Simulation summary

[r²SCAN+rVV10] tetragonal RbAu4TlP2 (I-4): energy separation ΔE to the next valence band = 0.00 eV
[r²SCAN+rVV10] orthorhombic Sr2MnHfSe5 (Cmc21), for T = 600 K: grain-interior phonon thermal conductivity parallel to a at 100 nm grain size = 0.89 W/(m K), b-axis lattice thermal conductivity of a single 100 nm grain = 0.45 W/(m K), c-axis lattice thermal conductivity of a single 100 nm grain = 0.39 W/(m K)